First-principles data

Crystal  Symmetry  System  Method  Remark  Result
V$_{3}$Mn$_{4}$Ga  No. 123  double counting: fixed, kelvin: 600  PBEsol+DMFT at 600 K with a fixed double counting, paramagnetic  -  calculated paramagnetic-phase band gap from dynamical mean-field theory 0.0 eV; DMFT mass renormalization 1.80; Sommerfeld constant per formula unit calculated within DMFT 40.8 mJ/(mol K²); largest persistent on-site moment along one axis in the paramagnetic DMFT solution 0.80 μB; largest instantaneous local magnetic moment along one axis from DMFT 2.20 μB
Mg$_{2}$(BO$_{3}$)F(111) slab  No. 62  a half layer of Mg$_{2}$B$_{2}$O$_{6}$ termination above F, from the bulk band edges  DFT-HSE06  -  surface ionization potential (IP) 7.70 eV
Si$_{2}$CN$_{4}$(100) deposited on copper(110)  -  -  r2SCAN+rVV10  this method missed its lab check  bulk static ε$_{r}$ of the film material along the surface normal 5.17; bulk ε$_{∞}$,zz of the film material (z along the film normal) 2.85
Y$_{6}$Te$_{3}$SeS$_{2}$  No. 12  -  r2SCAN+rVV10  -  4d-projected local density of states at the Fermi level per eV per yttrium atom 0.52; 5s-projected local density of states at the Fermi level per eV per tellurium atom 0.005; 5p-projected local density of states at the Fermi level per eV per tellurium atom 0.054; 4p-projected local density of states at the Fermi level per eV per selenium atom 0.035; 3p-projected local density of states at the Fermi level per eV per sulfur atom 0.023
Te (tellurium)  No. 152  +0.5% uniaxial deformation along [0001]  DFT-PBEsol  doubtful: it relaxed to a cell whose proportions differ from the given one's by over 8%  strain energy per atom 0.134 meV per atom; uniaxial stress σ (positive in tension) 0.277 GPa
Cd$_{2}$SnSiP$_{4}$(110) slab  No. 82  CdSiP$_{2}$ termination above P, from the bulk band edges  DFT-r2SCAN  -  surface ionization potential (IP) 5.64 eV
CaZnAsF  No. 129  -  DFT-r2SCAN  -  ab-plane effective electron mass 0.19 m_e; electron effective mass along c 1.7 m_e
SrRh$_{6}$Ga$_{12}$  No. 166  -  DFT-r2SCAN  -  enthalpy of formation -0.58 eV per atom
SnSe$_{2}$ (stannic selenide)  No. 227  electrons  r2SCAN + SOC  The undoped crystal's own electrons and holes change the coefficient by 10 μV/K or more up to 10¹⁸ per cm³ at 600 K and up to 10¹⁹ at 900 K, and the second set's often at heavier doping and lower temperature too. Those values hang on the gap, and on giving electrons and holes the same relaxation time. r2SCAN usually makes a gap too narrow. HSE06 gives these bands a gap of 0.92 eV  peak τ-scaled power factor σS²/τ at 300 K 8.2 ×10¹⁰ W/(m K² s); peak τ-scaled power factor σS²/τ at 600 K 22 ×10¹⁰ W/(m K² s); peak τ-scaled power factor σS²/τ at 900 K 39 ×10¹⁰ W/(m K² s)
silver(111) on a BaO-terminated barium zirconate (001) (cubic perovskite type) substrate  -  -  r2SCAN+rVV10  this method failed a lab check: a work of adhesion's change between two substrates  work of separation W$_{sep}$ 0.59 J/m^2; effective work of adhesion min(W$_{sep}$, 2γ_metal) 0.59 J/m^2; equilibrium wetting angle θ$_{eq}$ 122 °
Zn2PtO4  P4322  electrons  HSE06 + SOC  -  thermopower at 600 K for a doping level of 1e+18 cm⁻³ -653 μV/K; thermopower at 600 K for a doping level of 1e+19 cm⁻³ -455 μV/K; thermopower at 600 K for a doping level of 1e+20 cm⁻³ -260 μV/K; thermopower at 600 K for a doping level of 1e+21 cm⁻³ -93 μV/K
AlBP2  I-42d  carriers: electrons  a model fitted to full electron-phonon transport (PBEsol, on bands fitted to HSE06's)  -  maximum n-type power factor (direction-averaged, from a model fitted to full matrix elements) 22 μW/(cm K²)